Simulation summary

Within r2SCAN meta-GGA, Pd14SbY in P4/mmm is found to have an unscreened free-carrier plasma energy ħω_p of 3.24 eV, a lowest bare plasma energy over all polarisations of 2.90 eV, a plasmonic FOM (−Re ε/Im ε) at 633 nm of 0.45, a solar absorptance at zero transmittance of 35 %, a visible transmittance T_vis at a film thickness of 10 nm of 26 % and a spectral width of the hyperbolic regime of 0.00 eV.
Within r2SCAN+rVV10, Rb2SnTe4Th in P2/m is found to have a mean atomic volume of 39.0 Å³/atom.